DFT results

| formula | symmetry | case | functional | γ [mJ/(mol K²)] |
|---|---|---|---|---|
| ScNb2O6 | P21 | -1% uniaxial strain along [100] | PBEsol+DMFT | 11.538 |
| TiAu2Al | P4/mmm | (110) surface, 8.6 Å film | PBEsol+DMFT | 24.436 |
| AlNiPdZr | F-43m | - | PBEsol+DMFT | 8.204 |
| CoNi2Si4Ti2 (11-20) surface | P3m1 | 5.8 Å film | PBEsol+DMFT | 10.008 |
| NiP2Si | P-4m2 | C222 order | PBEsol+DMFT | 4.736 |
| GaLaRh (100) surface | P4/nmm | 6.4 Å film | PBEsol+DMFT | 5.610 |
| GaNi4Zr | F-43m | - | PBEsol+DMFT | 18.720 |
| Cu3Au-type Pt3Ti | - | - | PBEsol+DMFT | 2.992 |
| N2PdV | I-42d | on the lattice of MnPdN2 | PBEsol+DMFT | 9.152 |
| NbO6Pb2Ti | P4/mmm | - | PBEsol+DMFT | 7.86 |
| Heusler AlMn2V | - | - | PBEsol+DMFT | 24.576 |
| AuCoIn | Imma | - | PBEsol+DMFT | 13.425 |